compound & space group & case & method & remark & result \\
\hline
AuSCl & P-1 & - & r2SCAN+rVV10 shifted to the HSE06 gap & - & index of refraction at 589 nm for light polarized 39° from the c-axis 2.56; refractive index for 589 nm light polarised at an angle of 40° to the b-axis 2.78; refractive index for 589 nm light polarised at an angle of 40° to the a-axis 3.25 \\
MgTiNi2Sb2 & I-42d & at 600 K & r2SCAN & - & median phonon MFP for thermal transport 28 nm; median v$_g$ of heat-carrying phonons 3.0 km s⁻¹; κ-weighted median phonon relaxation time 7.7 ps \\
delafossite CoPtO$_2$ & - & (0001) in-plane biaxial strain of +2.4% & vdW-DF-C09 & - & average electron speed at the Fermi level 6.303 10⁵ m/s; E$_{strain}$ 14.97 meV atom⁻¹; ⟨σ$_∥$⟩ (tension positive) 9.615 GPa \\
Zn$_2$Pt$_2$La & P4/mmm, No. 123 & - & r2SCAN & - & elastic shear modulus 32.9 GPa; elastic modulus (E) 90.5 GPa; Poisson's ratio σ 0.37; crystal density 11.2 g/cm^3; incompressibility K 119 GPa; A$_U$ 1.5 \\
Co$_2$V$_3$WP$_6$O$_{24}$ & P1, No. 1 & - & r2SCAN+U & - & magnetic moment 0.0 μB per atom \\
IrCu2Zn & I-4m2 & - & r2SCAN & - & density of electronic states at ε$_F$ 0.46 per eV per atom \\
In6ReO12 & R-3 & - & r2SCAN & - & magnetic moment 0.0 μB per atom \\
Ag$_2$Zr$_3$ & I4/mmm, No. 139 & - & r2SCAN & - & volume per atom 21 Å3/atom \\
ordered Sc$_{0.125}$Al$_{0.875}$N & P3m1, No. 156 & - & r2SCAN & - & volume per atom 11 Å3/atom \\
Sc2PtCu & P4/mmm & - & r2SCAN & - & enthalpy of formation -0.8 eV/atom \\
Pt$_2$S$_3$ & R$\bar{3}$m, No. 166 & - & r2SCAN+D4 & - & elastic shear modulus 37 GPa; elastic modulus (E) 90 GPa \\
Sn$_4$Pd$_5$Ag$_3$Zr$_4$ & P$\bar{4}$3m, No. 215 & - & r2SCAN & - & density of electronic states g(E) within roughly 0.4 eV on either side of the Fermi level 0.320 states/eV per atom \\
CuAg$_2$P$_2$O$_7$ & C2/c, No. 15 & - & HSE06 & - & computed direct band gap 3.33 eV \\
AuOs$_2$Sc$_3$ & P4/mmm, No. 123 & - & vdW-DF2 & - & density of electronic states g(E) within roughly 0.4 eV on either side of the Fermi level 0.440 states/eV per atom \\
Nb$_3$NiSe$_6$ & P6$_3$22, No. 182 & - & r2SCAN & - & logarithmic volume derivative of the magnetic moment 0.51; incompressibility K 73.1 GPa \\
AgCs$_2$Cl$_7$ & I4/mmm, No. 139 & - & r2SCAN & - & volume per atom 31 Å3/atom \\
InNbCs$_4$P$_4$ & P2$_1$2$_1$2, No. 18 & temperature: 900, bands: hse06, carriers: holes, doping: 19 & strained cells' stresses (r2SCAN) & - & longitudinal elastic constant supplied to AMSET 28 GPa \\
SnCdSeTe & - & sheet, +2% in-plane biaxial strain & PBEsol & - & E$_{strain}$ 4.030 meV atom⁻¹; mean in-plane 2D stress (positive = tensile) 0.920 N/m \\
NaPb2LaSe4 & P2/m & - & r2SCAN+rVV10 & - & energy above the convex hull 28 meV atom⁻¹; atomisation energy per atom 4.11 eV/atom; crystal density 6.51 g/cm^3; formation energy E$_f$ calculated with spin–orbit coupling (SOC) -1.255 eV/atom \\
HgAgLi$_3$ & C2/c, No. 15 & - & r2SCAN & - & computed band gap 0.0 eV \\
SnPbAt$_4$ & P2/m, No. 10 & - & r2SCAN+rVV10 & - & V$_{zz}$(Pb) -0.46 ×10²¹ V/m²; asymmetry parameter of the electric field gradient at Pb 0.11; V$_{zz}$(Sn) -0.143 ×10²¹ V/m²; asymmetry parameter of the electric field gradient at Sn 0.62 \\
double perovskite TaLa$_2$LiO$_6$ & - & - & HSE06+BSE & doubtful & lowest direct exciton binding energy 0.841 eV; first bright exciton energy E$_X$ 4.956 eV; RI at 589 nm (incl. excitons) 2.187 \\
Pb$_2$Cs$_3$Cl$_9$ & P$\bar{3}$m1, No. 164 & - & r2SCAN+rVV10 & - & optical dielectric constant (real part, 633 nm) 4.0; imaginary permittivity ε″ at 633 nm 0.93 \\
CoYF$_5$ & C2/c, No. 15 & - & r2SCAN+U & - & conduction-band effective mass along a 43 m₀ \\